Al5PAs4 (space group Cm)
functional: PET-MAD-S 1.6 (machine-learned potential)
unit cell volume: 448.5 Å³
number of formula units Z: 2
volume per atom: 22.43 Å³

rock-salt NaBr (space group Fm-3m)
functional: MACE-MPA-0 (machine-learned potential)
unit cell volume: 220.7 Å³
number of atoms in the cell: 8

LuWN3 (space group Pbcn)
functional: r²SCAN
unit cell volume (40 atoms): 601.6 Å³

Zn₂Sc₃AlO₈ (space group R3̄m)
functional: rigid-ion Morse (force field)
unit cell volume (hexagonal axes, 42 atoms): 473.4 Å³

GaAlAsSb (space group P3m1)
functional: LDA
unit cell volume: 100.2 Å³
number of atoms in the cell: 4

Sb₈Te (space group P3̄m1)
functional: r2SCAN+D4
unit cell volume: 265.9 Å³
number of atoms in the cell: 9

Pd2GeSi (space group Pmc21)
functional: PBE
unit cell volume: 126.6 Å³
number of formula units Z: 2
volume per atom: 15.82 Å³

PbHfMoO₆ (space group F4̄3m)
functional: PBE
unit cell volume: 513.3 Å³
number of formula units Z: 4

Gd₅Sc₃O₁₂ (space group R3̄)
functional: r²SCAN
unit cell volume (hexagonal axes, Z = 6): 1708 Å³
volume per atom: 14.23 Å³

CGeSi₁₀ (space group Cm)
functional: GFN1-xTB (tight binding)
unit cell volume (24 atoms): 485.6 Å³

Be₂CdZnSe₄ (space group Cm)
functional: PET-OMat-S (machine-learned potential)
unit cell volume (16 atoms): 345.1 Å³

Pt₃Ni₄Ge₄ (space group P3m1)
functional: PET-OMat-S (machine-learned potential)
unit cell volume (11 atoms): 159.3 Å³

NaIrF6 (space group R-3)
functional: r²SCAN
unit cell volume (hexagonal axes): 348.0 Å³
number of atoms in the cell: 24

Ir₄NbV₃ (space group I4/mmm)
functional: r2SCAN+rVV10
unit cell volume (Z = 2): 226.0 Å³

Y2BiSbS6 (space group Pm)
functional: r²SCAN
unit cell volume (10 atoms): 238.2 Å³

La4CuMn3O12 (space group P-1)
functional: PBE+U
unit cell volume: 246.8 Å³
number of formula units Z: 1

PtNiTe₂ (space group R3m)
functional: PBEsol
unit cell volume (hexagonal axes): 248.6 Å³
number of atoms in the cell: 12

NbMoCo₂Si₂ (space group Pmn2₁)
functional: r²SCAN
unit cell volume: 153.2 Å³
number of atoms in the cell: 12

ordered Mg₀.₅Zn₀.₅O (space group Cm)
functional: PET-OMat-S (machine-learned potential)
unit cell volume: 196.9 Å³
number of atoms in the cell: 16
volume per atom: 12.31 Å³

AgZnAsO₄ (space group I4̄)
functional: PBEsol
unit cell volume (14 atoms): 204.4 Å³

Cr₄FeCoB₄ (space group P4/m)
functional: PBE
unit cell volume (Z = 1): 87.62 Å³

CuAlSeTe (space group Cc)
functional: HSE06
unit cell volume: 394.7 Å³
number of formula units Z: 4

Fe₂(HPO₃)₃ (space group P6₃/m)
functional: r2SCAN+U
unit cell volume (34 atoms): 415.8 Å³
volume per atom: 12.23 Å³

HfNbCSi (space group R3m)
functional: r²SCAN
unit cell volume (hexagonal axes): 177.4 Å³
number of formula units Z: 3
volume per atom: 14.79 Å³

SrZn₂Bi₂ (space group P3̄m1)
functional: r2SCAN+rVV10
unit cell volume (Z = 1): 143.4 Å³

Mg₂TiGeO₆ (space group R3)
functional: rigid-ion Morse (force field)
unit cell volume (hexagonal axes, 30 atoms): 307.3 Å³
volume per atom: 10.24 Å³

PdCoSb₄ (space group P2₁/c)
functional: r2SCAN+rVV10
unit cell volume (Z = 2): 255.9 Å³
volume per atom: 21.32 Å³

TiMoN (space group P4/nmm)
functional: HSE06
unit cell volume: 69.66 Å³
number of atoms in the cell: 6

CaCO₃ (space group P321)
functional: PBEsol
unit cell volume: 184.0 Å³
number of formula units Z: 3
volume per atom: 12.26 Å³

AgIn (space group Pm3̄m)
functional: r²SCAN
unit cell volume (2 atoms): 41.42 Å³

Na₆MnO₄ (space group P6₃mc)
functional: r²SCAN
unit cell volume: 294.8 Å³
number of atoms in the cell: 22

Ho₂Ni₂Bi₃Sb (space group P4mm)
functional: r²SCAN
unit cell volume: 186.2 Å³
number of formula units Z: 1